When orthorhombic perovskite LaInO3 is calculated with r2SCAN meta-GGA, the Eb (hydrogenic donor) is 14.97 meV, the donor Bohr radius is 19.4 Å and the static relative permittivity εr screening a point charge is 24.5.
We ran r2SCAN meta-GGA on CsAc(SeO4)2 (space group P-3) and found that its cesium electric field gradient (Vzz) is 5.76 ×10²¹ V/m², its asymmetry parameter η of the Cs EFG tensor is 0.00, its magnitude of CQ(Cs) is 0.478 MHz, its frequency of the uppermost Cs NQR line is 0.102 MHz, its actinium electric field gradient (Vzz) is -23.0 ×10²¹ V/m² and its asymmetry parameter η of the Ac EFG tensor is 0.00.